| formula | symmetry | theory | spin polarisation at Fermi level [%] |
|---|---|---|---|
| SrCaPd | P2_1/m, no. 11 | r2SCAN+rVV10 | 1 |
| YAg2CuF8 | P-1 | r2SCAN+U | 100 |
| KNa9Tl3 | C2/m, no. 12 | DFT (r2SCAN) | 23 |
| Ca5Zn2N | Pnma, no. 62 | DFT (r2SCAN) | -12 |